First-principles data

Within GGA-PBEsol, GaAl3P2As2 (Amm2) (external pressure of 6 GPa) is found to have a lowest zone-centre optic mode frequency (negative when imaginary) of 62.32 cm-1, an orientation-averaged phonon thermal conductivity at 300 K of 32.58 W m⁻¹ K⁻¹ and an isotopically pure lattice thermal conductivity κ_pure at 300 K, averaged over x, y and z of 33.00 W m⁻¹ K⁻¹. Within GGA-PBEsol, In6As5Sb (P3m1) is found to have a lowest zone-centre optic mode frequency (negative when imaginary) of 24.53 cm-1, an orientation-averaged phonon thermal conductivity at 300 K of 10.01 W m⁻¹ K⁻¹, a κ_ph(300 K) perpendicular to the c axis of 10.85 W m⁻¹ K⁻¹ and an isotopically pure lattice thermal conductivity κ_pure at 300 K, averaged over x, y and z of 10.02 W m⁻¹ K⁻¹. BaPbMgTe3 (P21/m) was studied in r2SCAN+rVV10, where its Mg–Te nearest-neighbor distance equals 2.74 Å, its Pb–Te nearest-neighbor distance equals 3.07 Å and its Ba–Te nearest-neighbor distance equals 3.46 Å. Within r²SCAN, Ba3MgGa3 (P63/mmc) is found to have a saturation magnetization of 0.027 T and a P(E_F) of 18 %. Ba2MgIn3 (Cm) was studied in r²SCAN, where its unscreened intraband plasma energy equals 2.65 eV, its lowest of the three principal unscreened plasma energies equals 2.29 eV, its energy of the lowest plasmon mode equals 10.17 eV, its solar absorptance of an opaque sample equals 45 %, its VLT (10 nm film) equals 21 % and its spectral width of the hyperbolic regime equals 0.00 eV. K3AmSb2O6 (P-3m1) was studied in r²SCAN, where its calculated VBM–CBM gap equals 0.49 eV. Within r2SCAN+rVV10, RbBaTaO4 (P21/m) is found to have a magnitude of the Ba quadrupole coupling constant of 50.8 MHz, a frequency of the uppermost Ba NQR line of 26.7 MHz, an electric field gradient (EFG) V_zz at tantalum nuclei of -16.8 ×10²¹ V/m², an EFG asymmetry parameter η at the Ta site of 0.44, a magnitude of the Ta quadrupole coupling constant of 1290 MHz and a frequency of the uppermost Ta NQR line of 271 MHz. TaP3 (Imm2) was studied in r²SCAN, where its bare plasma frequency ω_pl equals 1.66 eV, its RMS Fermi velocity equals 4.41 ×10⁵ m/s, its product of resistivity and mean free path equals 85.8 ×10⁻¹⁶ Ω m², its minimum plasma energy ħω_p equals 1.06 eV, its ω_p,max equals 2.24 eV and its resistivity–mean free path product along the best axis equals 51.4 ×10⁻¹⁶ Ω m². Within PBEsol+DMFT, CdCr2SnO6 (R3) is found to have a largest long-lived d-shell local moment in the paramagnetic state of 2.933 Bohr magnetons and a maximum instantaneous local moment of a d shell of 3.064 Bohr magnetons. Within r²SCAN, Cu6Au5Zn (Immm) is found to have a N_3d(E_F) of Cu in states/(eV·Cu atom) of 0.093, a N_5d(E_F) of Au in states/(eV·Au atom) of 0.082 and a N_3d(E_F) of Zn in states/(eV·Zn atom) of 0.007. Tl2AgCuI4 (I-42m) was studied in r2SCAN+rVV10 shifted to the HSE06 gap, where its calculated onset–gap separation (E_onset − E_gap) equals 0.35 eV, its threshold energy for direct absorption of 10 per micrometer equals 3.24 eV, its absorption coefficient at 589 nm from direct transitions equals 0.82 per μm and its theoretical maximum power conversion efficiency of a 0.5 μm thick solar cell from direct absorption equals 17.4 %. Within HSE, NaUO2F2 (P21/c) is found to have a calculated VBM–CBM gap of 3.93 eV. Within r2SCAN+rVV10, a 1T-TaS2 contact to 1L MoSSe (S side down) is found to have an unrelaxed separation energy per unit area of 0.311 J/m², an interlayer distance of 3.228 Å and a work function Φ of the contact of 5.187 eV. Within r²SCAN, LaZn2 (P-62m) is found to have an ε_2 at 0.5 eV excluding the intraband (Drude) term of 74, an ε_2 at 0.75 eV excluding the intraband (Drude) term of 53, an ε_2 at 1 eV excluding the intraband (Drude) term of 47, an ε_2 at 1.25 eV excluding the intraband (Drude) term of 45, an ε_2 at 1.5 eV excluding the intraband (Drude) term of 31 and an ε_2 at 2 eV excluding the intraband (Drude) term of 29. Within HSE06+BSE, TlHF2 (R-3m) is found to have a binding energy E_bind of the lowest momentum-direct exciton of 1.041 eV, a spectral position of the lowest-energy bright exciton of 4.488 eV and a n(589 nm) with excitonic effects of 1.817. Cs2TlFeF6 (Fm-3m) was studied in GW (G0W0 from r2SCAN), where its calculated VBM–CBM gap equals 5.24 eV.